Crystal  Symmetry  Method  Result
SiGe  Pmma  GFN1-xTB (tight binding)  volume of the conventional unit cell 92.39 Å³; number of formula units Z 2
SrBON  P21/c  HSE  volume of the conventional unit cell (Z = 12) 615.4 Å³
LiGeO2F  Pbca  r2SCAN+rVV10  volume of the conventional unit cell 361.2 Å³; number of formula units Z 8
SnTl2ZnSb4  I-42m  HSE  volume of the conventional unit cell (16 atoms) 548.8 Å³; volume per atom 34.30 Å³
Ge2ON2  Amm2  r²SCAN  volume of the conventional unit cell 307.0 Å³; number of formula units Z 4
Hg4ZnMgS6  Cm  GGA-PBEsol  volume of the conventional unit cell (Z = 2) 571.0 Å³
WTiO4  I-4m2  GGA-PBE  volume of the conventional unit cell 133.8 Å³; number of formula units Z 2
Pt3CoPd4Fe  Cm  MACE-MPA-0 (machine-learned potential)  volume of the conventional unit cell (Z = 2) 265.9 Å³
SiSn  R-3m  MACE-MPA-0 (machine-learned potential)  volume of the conventional unit cell (hexagonal axes) 324.7 Å³; number of atoms in the cell 12; volume per atom 27.06 Å³
NbCoCl6  C2  r2SCAN+U  volume of the conventional unit cell 409.8 Å³; number of atoms in the cell 16
Al3Cu2CoZrSc2  Amm2  r²SCAN  volume of the conventional unit cell (18 atoms) 292.9 Å³
Al4Sb3P  P-43m  PET-MAD-S 1.6 (machine-learned potential)  volume of the conventional unit cell 216.2 Å³; number of formula units Z 1
zincblende aluminum antimonide  -  WC  volume of the conventional unit cell (8 atoms) 236.2 Å³; volume per atom 29.53 Å³
Pb2SrBaS4  P2/m  GGA-PBEsol  volume of the conventional unit cell 220.3 Å³; number of formula units Z 1
LaCo2  P6/mmm  r²SCAN  volume of the conventional unit cell 59.25 Å³; number of formula units Z 1
PtPd15Ni4  P4/mmm  r²SCAN  volume of the conventional unit cell 286.0 Å³; number of atoms in the cell 20